Calculated properties

Task: estimate the DFT (r2SCAN) result for the Hf-Rh-Zn compound Hf₂RhZn (Fm3̄m) (remark: doubtful).
Answer: volume of the unit cell 281.6 Å³, number of formula units Z 4 and volume per atom 17.60 Å³